Calculated properties

| crystal | symmetry | method | remark | result |
|---|---|---|---|---|
| Na3BO3 | P21/m | DFT (r2SCAN) | - | cell volume V 179.1 Å³; number of formula units Z 2 |
| YBS₃ | C2/m | PET-OMAD-S (machine-learned potential) | - | unit cell volume (20 atoms) 350.6 Å³ |
| Ba₄AsS₂ | Cmcm | r²SCAN+rVV10 | - | unit cell volume (28 atoms) 1019 Å³; volume per atom 36.38 Å³ |
| InGa₅P₃Sb₃ | P3m1 | r²SCAN+D3(BJ) | - | unit cell volume 299.5 Å³; number of atoms in the cell 12 |
| CaNi2As2 | I4/mmm | DFT (PBE) | - | unit cell volume (Z = 2) 168.4 Å³ |
| TiGe | P6₃/mmc | DFT (PBEsol) | - | unit cell volume 84.65 Å³; number of atoms in the cell 4; volume per atom 21.16 Å³ |
| Rb₂LiRuH₆ | P3̄m1 | DFT (r2SCAN) | - | cell volume 155.6 Å³; number of formula units Z 1 |
| PtSi₄ | P4/nbm | DFT (PBE) | - | volume of the conventional unit cell 152.6 Å³; number of formula units Z 2 |
| CdHgSSe | Pmm2 | DFT-LDA | - | cell volume (4 atoms) 104.7 Å³ |
| zincblende SnGe | - | GFN1-xTB (tight binding) | - | unit cell volume 226.2 Å³; number of formula units Z 4 |
| AuCu3-type YbIn₃ | - | SevenNet-0 (machine-learned potential) | - | unit cell volume 102.7 Å³; number of atoms in the cell 4 |
| HfSi2O6 | C222 | BLYP | - | volume of the conventional unit cell 317.1 Å³; number of formula units Z 2 |
| ZrFe₄Au | F4̄3m | DFT (PBEsol) | - | cell volume V (24 atoms) 317.9 Å³; volume per atom 13.25 Å³ |
| SrTiO3 | P4mm | rigid-ion Morse (force field) | doubtful | volume of the unit cell 60.36 Å³; number of atoms in the cell 5 |
| FeCo₃PdNi₃ | P4mm | MACE-MPA-0 (machine-learned potential) | - | cell volume 93.89 Å³; number of formula units Z 1 |
| MoSeS | P3̄m1 | rev-vdW-DF2 | - | unit cell volume (12 atoms) 229.5 Å³ |
| LuAlHF5 | I4mm | DFT (PBEsol) | - | conventional cell volume (Z = 2) 239.9 Å³ |
| Hf₂Sn₂Te₅S₃ | P1 | rVV10 | - | volume of the unit cell 371.1 Å³; number of atoms in the cell 12 |
| LiNbO3-type ZnTiO₃ | - | hybrid DFT (HSE06) | - | cell volume (hexagonal axes, 30 atoms) 306.9 Å³; volume per atom 10.23 Å³ |
| LiNiSSe | P3m1 | DFT (PBEsol) | - | cell volume V (4 atoms) 60.99 Å³ |
| Sn₃GeSe₈ | P2/m | MACE-MPA-0+D3(BJ) (machine-learned potential) | - | unit cell volume 296.5 Å³; number of formula units Z 1 |
| Ba₃Ti₂O₇ | Imm2 | DFT (PBEsol) | - | unit-cell volume 336.0 Å³; number of formula units Z 2 |
| Pt3Ag | Cmmm | r²SCAN+SOC | - | unit cell volume (8 atoms) 124.7 Å³ |
| InGeTe₂ | P4/mmm | SevenNet-0 (machine-learned potential) | - | volume of the conventional unit cell 115.5 Å³; number of atoms in the cell 4; volume per atom 28.88 Å³ |
| WRh | Pmma | optB86b-vdW | - | volume of the conventional unit cell 58.48 Å³; number of atoms in the cell 4; volume per atom 14.62 Å³ |
| MgBe₂Hg₉S₆Te₆ | Cm | DFT (PBEsol) | - | unit cell volume 1314 Å³; number of formula units Z 2; volume per atom 27.38 Å³ |
| PrFeCo3Si4 | I4/mmm | DFT (r2SCAN) | - | unit cell volume (36 atoms) 473.8 Å³ |
| laffittite (AgHgAsS₃) | - | DFT (r2SCAN) | - | unit cell volume 544.1 Å³; number of formula units Z 4 |
| BaFeSn | Pmma | DFT (r2SCAN) | - | volume of the conventional unit cell 722.9 Å³; number of formula units Z 8; volume per atom 30.12 Å³ |
| RaCaSe₂ | R3̄m | PET-MAD-S 1.6 (machine-learned potential) | - | unit-cell volume (hexagonal axes, 12 atoms) 394.0 Å³ |
| SnZnSe₂ | P6̄m2 | rev-vdW-DF2 | - | cell volume (8 atoms) 245.1 Å³ |
| Lu2Ge2Se5 | P-3m1 | r²SCAN+D4 | - | conventional cell volume (Z = 1) 226.1 Å³ |